Simulation summary

r2SCAN+U gives gallium orthovanadate in I4₁md, no. 109 a formation energy of -2.16 eV/atom.